With r2SCAN, we obtain for Zr3C2As (P6_3/mmc) a DOS at the Fermi level of 0.33 per eV per atom.
Calculations on Y4CSe3 (I4/mmm) with r2SCAN yield an average volume per atom of 22.4 Å³ per atom.
Calculations on the (100) face of ZnMg5 (P4/mmm) (a half-occupied layer of Mg2Zn termination above 3 Mg) with r2SCAN yield a surface energy γ of 0.81 J/m^2.
Calculations on SnRh3Ti2 (P-3m1) with r2SCAN (remark: elastically unstable) yield an elastic stiffness C11 of 278 GPa, an elastic stiffness C12 of 179 GPa, an elastic stiffness C13 of 135 GPa, an elastic stiffness C33 of 237 GPa, an elastic stiffness C44 of 9.6 GPa and an elastic stiffness C14 of 45.1 GPa.
Calculations on Pt2GdGe2 (P4/nmm) with r2SCAN yield a largest sphere-integrated spin magnetisation of 7.10 μ_B.
With r2SCAN, we obtain for WNbTa2Se6 (R3) (remark: doubtful: it relaxed to a cell whose proportions differ from the given one's by over 8%) a formation energy of -0.56 eV/atom.
Calculations on holes in LiYGa4 (P-6m2) with r²SCAN + SOC (remark: The undoped crystal's own electrons and holes change the coefficient by 10 μV/K or more up to 10²⁰ per cm³ at 300 K, up to 10²⁰ at 600 K and up to 10²⁰ at 900 K, and the second set's often at heavier doping and lower temperature too. Those values, of which some even have their sign reversed, hang on the overlap, and on giving electrons and holes the same relaxation time. r2SCAN can close a real gap. HSE06 gives these bands no gap) yield a Seebeck coefficient at 600 K and a carrier concentration of 1e+18 cm⁻³ of -26 μV/K, a Seebeck coefficient at 600 K and a carrier concentration of 1e+19 cm⁻³ of -25 μV/K, a Seebeck coefficient at 600 K and a carrier concentration of 1e+20 cm⁻³ of -20 μV/K and a Seebeck coefficient at 600 K and a carrier concentration of 1e+21 cm⁻³ of 30 μV/K.
With SOGGA, we obtain for CaBaSb (P4/nmm) a formation energy of -0.84 eV/atom.
With AM05, we obtain for Zn3Hg2S2Te3 (Imm2) (remark: doubtful: the gap is so narrow that the bands may be crossed or inverted) a computed E_gap of 0.10 eV.
With r2SCAN, we obtain for the (001) face of MoPb3O6 (P2_1/m) a valence band maximum below the vacuum level of 6.94 eV.
With r²SCAN+rVV10, we obtain for minyulite (KAl2(PO4)2F·4H2O) an elastic stiffness C11 of 112 GPa, an elastic stiffness C12 of 57.9 GPa, an elastic stiffness C13 of 18.5 GPa, an elastic stiffness C22 of 119 GPa, an elastic stiffness C23 of 36.7 GPa and an elastic stiffness C33 of 103 GPa.
With r²SCAN, for one domain at 0 K, we obtain for SiC3 (P63mc) a magnitude of d33 along [001] of 0.2 pC/N.
With HSE06 + SOC, we obtain for electron carriers in TeSe2 (R-3m) a Seebeck coefficient at 900 K and a carrier concentration of 1e+18 cm⁻³ of -44 μV/K, a Seebeck coefficient at 900 K and a carrier concentration of 1e+19 cm⁻³ of -109 μV/K and a Seebeck coefficient at 900 K and a carrier concentration of 1e+20 cm⁻³ of -128 μV/K.
Calculations on Na2CoAuH6 (P-3m1) with r2SCAN yield an electron effective mass of 0.57 m₀.
With r²SCAN+rVV10, we obtain for an antiperovskite K3OI (100)/orthorhombic Bi2TeO5 (100) stack a work of separation per unit area of 1.22 J/m^2, a shortest nearest-neighbour distance across the interface of 2.07 Å and a dipole-induced potential shift at the interface of -2.22 eV.
Calculations on Sr3Fe2NbO9 (P-3m1) with HSE06 yield a computed Eg (one spin channel) of 2.63 eV.
Calculations on Zn15Cu2Ca2 (R-3m) with r2SCAN yield a Zn–Zn nearest-neighbor distance of 2.53 Å, a Cu–Cu nearest-neighbor distance of 2.57 Å and a distance between the nearest calcium and copper atoms of 3.08 Å.
With HSE06 + SOC, we obtain for holes in Cd5SeS4 (R3m) a Seebeck coefficient at 600 K and a carrier concentration of 1e+18 cm⁻³ of 512 μV/K, a Seebeck coefficient at 600 K and a carrier concentration of 1e+19 cm⁻³ of 316 μV/K, a Seebeck coefficient at 600 K and a carrier concentration of 1e+20 cm⁻³ of 141 μV/K and a Seebeck coefficient at 600 K and a carrier concentration of 1e+21 cm⁻³ of 53 μV/K.
With r²SCAN+U, we obtain for Fe12O13 (P1) a distance between the nearest iron and oxygen atoms of 1.97 Å.
Calculations on Ni2CaO4 (P2/c) (at T = 600 K) with r²SCAN+U yield a lattice thermal conductivity (kL) of 3.8 W/m·K, an isotopically pure κph of 3.8 W/m·K, a lattice thermal conductivity κL for 100 nm grains of 3.2 W/m·K, a thermal diffusivity α (lattice only) of 1.1 mm²/s, a constant-volume heat capacity of 3.44 MJ/(m³ K) and a specific-heat-weighted anharmonic phonon linewidth in percent of frequency of 4.4.
With r2SCAN, we obtain for ordered Sn0.2Si0.8C (I-4m2) a unit-cell parameter a of 3.169 Å, a c-axis length of 22.58 Å, a density ρ of 4.263 g/cm3 and an average distance from each atom to its closest neighbor of 1.923 Å.
With r2SCAN, we obtain for the (101) face of AlY5 (P4/mmm) (Y termination above Y and Y) a workfunction of 3.15 eV.
Calculations on PtRhNiSc (Pmmm) with r2SCAN yield a DOS at the Fermi level of 0.64 per eV per atom.
Calculations on SnHf2SSe5 (P3m1) with HSE06+D3(BJ) yield a computed E_gap of 1.00 eV.